According to vdW-DF-cx, a (11-20) slab of ordered Cd0.4Zn0.6S0.4Te0.6 (space group R3m) (4.2 Å film) (remark: doubtful: it includes the strain energy of another functional's geometry) has a surface energy of 0.36 J/m2.
At the r2SCAN+rVV10 level, Cs2PaSI5 (space group I4mm) shows a mean Bader charge (Cs) of 0.85 e, a mean Bader charge (Pa) of 2.16 e, a mean Bader charge (S) of -0.92 e and a mean Bader charge (I) of -0.59 e.
At the r²SCAN level, Ag4Si (space group I-42m) (remark: without LO-TO splitting) shows a top optical phonon of 332 cm-1.
At the r2SCAN+rVV10 level, Fm-3m ScS(100) on Cc Cu2SiS3(010) (remark: this method failed a lab check: work of separation) shows a work of separation of 1.10 J/m².
At the HSE level, NiSi0.5Ge0.5(10-1) contact on Si0.5Ge0.5(111) with B at the Ge or Si site of the interface (1.88×10¹⁴ per cm²) (remark: an idealized interface; the same calculation in r2SCAN failed its lab check) shows a segregation energy (from the interior of Si0.5Ge0.5) of -0.77 eV, a segregation energy (from the interior of NiSi0.5Ge0.5) of -1.15 eV and a partition energy (inside NiSi0.5Ge0.5 less inside Si0.5Ge0.5) of 0.38 eV.
According to HSE, Na4Lu(CO3)3F (space group Cc) has a calculated least direct gap of 6.61 eV and a calculated band gap with spin-orbit coupling of 6.59 eV.
At the r2SCAN+U level, Na3Ni2RuO6 (space group C2/m) shows a distance to the next valence band of its spin of 0.23 eV.
According to r²SCAN, LaAuAl (space group C2/m) has an energy of formation of -0.72 eV/atom.
At the r²SCAN level, BiTeO4 (space group C2) (at 600 K) shows a frequency below which heat is carried (50%) of 48 cm-1 and a frequency below which heat is carried (90%) of 522 cm-1.
At the r²SCAN level, Mg4V2O9 (space group P-3c1) (remark: without LO-TO splitting) shows a top optical phonon of 808 cm-1.
According to r²SCAN, Ni4Pt7 (space group P-1) has an elastic constant (C44) of 92.9 GPa, an elastic constant (C55) of 77.5 GPa, an elastic constant (C66) of 93.3 GPa, an elastic constant (C14) of 9.0 GPa, an elastic constant (C15) of -21.9 GPa and an elastic constant (C16) of 6.3 GPa.
At the r2SCAN+rVV10 level, SrSnS2 (space group P2_1/c) shows a nearest neighbours (Sn–S) of 2.57 Å and a nearest neighbours (Sr–S) of 3.00 Å.
According to r²SCAN, La4Zn3 (space group R-3m) has a states at the Fermi level of 1.17 per eV per atom.
At the r2SCAN+rVV10 level, Ba12PtAu5 (space group C2/m) shows a calculated band gap of 0.00 eV.
According to r²SCAN, Rh5Si2B (space group Pbam) has an interband ε2 (0.5 eV) of 90, an interband ε2 (0.75 eV) of 60, an interband ε2 (1 eV) of 42, an interband ε2 (1.25 eV) of 41, an interband ε2 (1.5 eV) of 33 and an interband ε2 (2 eV) of 19.
According to r²SCAN, MgGa2Al (space group Pnma) has an interband ε2 (3 eV) of 14 and an interband ε2 (5 eV) of 2.6.
According to r2SCAN with spin–orbit coupling, conduction electrons in platinum pyrophosphate (PtP2O7) (space group P2_1/c) has a highest power factor over relaxation time (300 K) of 11 ×10¹⁰ W/(m K² s), a highest power factor over relaxation time (600 K) of 28 ×10¹⁰ W/(m K² s) and a highest power factor over relaxation time (900 K) of 41 ×10¹⁰ W/(m K² s).
According to r²SCAN, Ca3Ag3Zn2 (space group Cmcm) has a mean Bader basin volume (Ca) of 15.6 Å³, a mean Bader basin volume (Ag) of 31.3 Å³ and a mean Bader basin volume (Zn) of 22.7 Å³.
At the r2SCAN+rVV10 level, Rb3Tm2Cu4Br13 (space group Pn-3) shows a mean Bader basin volume (Rb) of 29.8 Å³, a mean Bader basin volume (Tm) of 14.6 Å³, a mean Bader basin volume (Cu) of 15.4 Å³ and a mean Bader basin volume (Br) of 35.8 Å³.
At the r²SCAN level, Ca2Hf3O8 (space group C2/m) (at 600 K) shows a cubic forces at classical thermal displacements percent of harmonic of 21, a four phonon percent of heat carrying phonons scattering of 7 and a tunnelling percent of conductivity of 13.
At the r2SCAN+rVV10 level, Rb2Ce2HfS6 (space group C2/m) shows a sizes of spin moments (with spin-orbit coupling, Ce) of 0.96 μB and a net spin moment (with spin-orbit coupling) of 1.98 μB per formula unit.
At the r²SCAN level, TiIr3 on AlGaN2(10-10) shows an interface energy of 1.91 J/m².
According to r²SCAN, AcAg2BSe4 (space group I222) has an energy of formation of -0.86 eV/atom.
According to r²SCAN, YZn3N3 (space group P6_3/mmc) has a mean electron mass of 0.17 m_e.
According to r²SCAN, Pr2CdSn4 (space group Pnma) (remark: 4f moments left out) has a net moment of 0.00 μB/atom.
At the r2SCAN shifted to the HSE06 gap level, K2Ca2NpO6 (space group C2/m) shows a refractive index at long wavelengths of 1.77, an electronic permittivity of 3.12, a refractive index at 589 nm of 1.80, a birefringence at long wavelengths of 0.095, a birefringence at 589 nm of 0.103 and a Abbe number of 37.
According to r2SCAN+rVV10, a random alloy of Hg0.743Zn0.257Te (space group F-43m) has a volume of 32.9 Å³/atom.
According to r²SCAN, BaZn2Ni (space group R3m) has a volume of 22.5 Å³/atom.
According to r²SCAN, ordered Na1.5Li0.5ZrSe3 (space group C2/m) has a bulk over shear modulus of 1.53, a longitudinal sound speed of 4.18 km/s, a transverse sound speed of 2.47 km/s, a mean sound speed of 2.74 km/s, a Debye temperature of 286 K and a minimum lattice thermal conductivity of 0.62 W/(m K).
According to r²SCAN, Na5Pr4Si4O16F (space group I-4) has a bulk modulus of 96 GPa.
At the r2SCAN+rVV10 level, D03 LaMg3 (100)/monoclinic Y2MoO6 (100) (remark: this method failed a lab check: work of separation) shows a work of separation of 2.26 J/m².
According to r2SCAN+rVV10, Ba5P5I3 (space group C2/m) has a states at the Fermi level per eV per atom of its element (Ba 5d) of 0.095, a states at the Fermi level per eV per atom of its element (P 3p) of 0.25 and a states at the Fermi level per eV per atom of its element (I 5p) of 0.007.